β-In0.25Ga1.75O3–β-In0.5Ga1.5O3 heterointerface (substrate: β-In0.25Ga1.75O3(010)) / a dielectric-dependent hybrid + spin-orbit coupling (remark: this method failed a lab check: barrier for holes) / hole barrier from the first layer into the second: -0.0683 eV
Hg0.25Mg0.75S0.75Se0.25/GaAs on GaAs(110) / HSE06 + spin-orbit coupling / hole barrier from the first layer into the second: -1.534 eV / calculated first layer's gap: 2.541 eV / calculated second layer's gap: 1.304 eV
In0.0625Ga0.9375N–Al0.6875Ga0.3125N heterointerface (substrate: GaN(0001)) / HSE06 + spin-orbit coupling (remark: this method failed a lab check: barrier for holes) / hole barrier from the first layer into the second: 0.491 eV
Sr0.5Ca0.5SnO3–KNbO3 heterointerface (substrate: GdScO3(001)) / a dielectric-dependent hybrid + spin-orbit coupling / hole barrier from the first layer into the second: -0.679 eV / calculated first layer's gap: 4.788 eV / calculated second layer's gap: 2.932 eV
β-Al0.25Ga1.75O3/β-In0.25Ga1.75O3 on β-Ga2O3(010) / a dielectric-dependent hybrid + spin-orbit coupling (remark: this method failed a lab check: barrier for holes) / hole barrier from the first layer into the second: 0.065 eV
KTaO3–KNbO3 heterointerface (substrate: SrZrO3(001)) / a dielectric-dependent hybrid + spin-orbit coupling / hole barrier from the first layer into the second: -0.209 eV / calculated first layer's gap: 3.53 eV / calculated second layer's gap: 2.67 eV
PbSnO3/SrSnO3 on PbSnO3(001) / a dielectric-dependent hybrid + spin-orbit coupling / hole barrier from the first layer into the second: 1.197 eV / calculated first layer's gap: 3.003 eV / calculated second layer's gap: 4.177 eV
PbHfO3–Na0.5Ag0.5TaO3 heterointerface (substrate: La0.5Y0.5ScO3(001)) / a dielectric-dependent hybrid + spin-orbit coupling / hole barrier from the first layer into the second: 0.403 eV / calculated first layer's gap: 3.059 eV / calculated second layer's gap: 3.521 eV
β-Al1.25In0.25Ga0.5O3–β-Al0.75Ga1.25O3 heterointerface (substrate: β-Al0.75Ga1.25O3(001)) / a dielectric-dependent hybrid + spin-orbit coupling (remark: this method failed a lab check: barrier for holes) / hole barrier from the first layer into the second: -0.129 eV
Hg0.5Cd0.5S0.8125Te0.1875–InAs heterointerface (substrate: InAs(110)) / HSE06 + spin-orbit coupling / hole barrier from the first layer into the second: -0.524 eV / calculated first layer's gap: 0.754 eV / calculated second layer's gap: 0.300 eV
LaAl0.5Sc0.5O3/K0.5Ag0.5TaO3 on SrTiO3(001) / a dielectric-dependent hybrid + spin-orbit coupling / hole barrier from the first layer into the second: -0.384 eV / calculated first layer's gap: 6.456 eV / calculated second layer's gap: 3.496 eV
β-Al0.5In0.25Ga1.25O3–β-Al0.5In0.5GaO3 heterointerface (substrate: β-In0.25Ga1.75O3(010)) / a dielectric-dependent hybrid + spin-orbit coupling (remark: this method failed a lab check: barrier for holes) / hole barrier from the first layer into the second: -0.105 eV
GaP0.3125Sb0.6875/In0.375Ga0.625As on InP(110) / HSE06 + spin-orbit coupling / hole barrier from the first layer into the second: 0.430 eV / calculated second layer's gap: 0.575 eV
AlAs0.375P0.1875Sb0.4375–AlAs0.5P0.5 heterointerface (substrate: AlAs(001)) / HSE06 + spin-orbit coupling / hole barrier from the first layer into the second: 0.878 eV / calculated first layer's gap: 1.188 eV / calculated second layer's gap: 1.898 eV
Ge–Hg0.5Zn0.5S heterointerface (substrate: GaAs(110)) / HSE06 + spin-orbit coupling / hole barrier from the first layer into the second: 1.488 eV / calculated first layer's gap: 0.711 eV / calculated second layer's gap: 1.574 eV
β-Al0.5Ga1.5O3–β-Al0.25In0.25Ga1.5O3 heterointerface (substrate: β-Ga2O3(−201)) / a dielectric-dependent hybrid + spin-orbit coupling (remark: this method failed a lab check: barrier for holes) / hole barrier from the first layer into the second: -0.101 eV
GaAs0.3125Sb0.6875–Hg0.0625Cd0.9375Se heterointerface (substrate: GaSb(110)) / HSE06 + spin-orbit coupling / hole barrier from the first layer into the second: 1.319 eV / calculated first layer's gap: 0.179 eV / calculated second layer's gap: 1.262 eV